DFT results

RhRu (I4_1/amd) / DFT (PBEsol) / unit-cell volume (8 atoms): 107.3 Å³ / volume per atom: 13.42 Å³
BiCuF4 (R-3m) / PET-OMat-S (machine-learned potential) / cell volume (hexagonal axes, Z = 3): 265.1 Å³
InCu5 (P-62m) / HSE06 hybrid DFT / unit cell volume: 81.12 Å³ / number of formula units Z: 1
CuMgAg2Sc4 (Amm2) / PET-OMat-S (machine-learned potential) / unit cell volume: 321.6 Å³ / number of atoms in the cell: 16
B2 RuZr (Pm-3m) / WC / unit cell volume: 33.87 Å³ / number of atoms in the cell: 2 / volume per atom: 16.94 Å³
Zr2Ni3Al (P63/mmc) / r2SCAN meta-GGA / unit cell volume: 174.1 Å³ / number of formula units Z: 2
RuMn3N (Pm-3m) / r2SCAN meta-GGA / unit cell volume (5 atoms): 60.25 Å³
In4AsBi3 (P-43m) / r2SCAN meta-GGA / volume of the unit cell (8 atoms): 286.7 Å³